Ca2SnBi5 (Imm2)
functional: r2SCAN+rVV10
closest Bi–Bi contact distance: 3.33 Å
shortest Sn–Bi distance: 3.34 Å
shortest Ca–Bi distance: 3.42 Å

ordered Mg0.75Zn0.25Se (P-43m, No. 215)
functional: r2SCAN+rVV10 shifted to the HSE06 gap
threshold energy for direct absorption of 10 per micrometer: 4.28 eV
α at 589 nm (direct transitions only): 0.00 per μm
ideal solar cell efficiency η (thickness L = 0.5 μm, direct absorption): 2.3 %

WAl12 (Im-3), W 4f7/2 core level
functional: HSE06
binding energy relative to the Fermi level: 30.02 eV

Ga4HgP4Se (R3m, No. 160)
functional: r2SCAN shifted to the HSE06 gap
long-wavelength index of refraction: 3.02
high-frequency dielectric constant: 9.12
n(589 nm): 3.43
Δn (long-wavelength limit): 0.123
optical anisotropy Δn (589 nm): 0.170
threshold energy for direct absorption of 1 per micrometer: 1.77 eV

Br3GaLiNa (P2_1/m, No. 11)
functional: r2SCAN+rVV10
CBM effective mass: 0.68 m_0

MgTe (F-43m, No. 216)
functional: a calculation of effective masses (r2SCAN on HSE06's structure, without spin-orbit coupling)
electron DOS mass: 0.20 m_0
hole density-of-states effective mass: 3.51 m_0
mean hole effective mass mh*: 0.98 m_0
minimum energy separation to the next conduction band for states near the CBM: 2.74 eV
minimum directional electron effective mass: 0.21 m_0
maximum directional electron effective mass: 0.21 m_0

Cu2S2SiTe2Zn (Fmm2, No. 42), at 600 kelvin
functional: r2SCAN
median mean free path Λ of thermal energy carriers: 38 nm
v_median of heat-carrying phonons: 2.2 km/s
median τph (heat carriers): 15 ps

NaInSn3Ge2 (P21212), temperature: 300, bands: hse06, carriers: electrons, doping: 19
functional: strained cells' levels (r2SCAN, without spin-orbit coupling)
conduction-band deformation potential: 2.9 eV